Calculated properties

Within r2SCAN, In2Rh3Zr (P4/mmm) is found to have a unit cell volume of 101.5 Å³ and a number of atoms in the cell of 6. Within r2SCAN, Fe2SrSe6 (P-31m) (remark: doubtful) is found to have a unit cell volume (9 atoms) of 219.9 Å³. MoWN2 (Pnnm) was studied in PET-MAD-S 1.6 (machine-learned potential), where its unit cell volume (8 atoms) equals 79.85 Å³. Within WC, ZnMgO2 (I4_1/amd) is found to have a unit cell volume of 153.7 Å³ and a number of atoms in the cell of 16. Within r²SCANh, MgO2 (Pa-3) is found to have a unit cell volume of 112.0 Å³ and a number of atoms in the cell of 12. Within N12, Ca4HgPb2 (R-3m) is found to have a unit cell volume (hexagonal axes, 21 atoms) of 665.9 Å³ and a volume per atom of 31.71 Å³. AuNi3Sn4 (Pmma) was studied in PET-OMat-S (machine-learned potential), where its unit cell volume equals 302.8 Å³ and its number of atoms in the cell equals 16. C42H24N16Se2 (P-1) was studied in LDA, where its unit cell volume equals 854.1 Å³, its number of atoms in the cell equals 84 and its volume per atom equals 10.17 Å³. Within PBE, Pt3Gd4Sb2 (Amm2) is found to have a unit cell volume (18 atoms) of 441.4 Å³ and a volume per atom of 24.52 Å³. VFe2Al (Fm-3m) was studied in MACE-MPA-0 (machine-learned potential), where its unit cell volume (Z = 4) equals 187.7 Å³. HfLi2Ba2S5 (C2/m) was studied in PET-MAD-S 1.6 (machine-learned potential), where its unit cell volume (Z = 2) equals 467.6 Å³. Pt5Ag3 (R-3m) was studied in r2SCAN, where its unit cell volume (hexagonal axes) equals 380.1 Å³ and its number of atoms in the cell equals 24.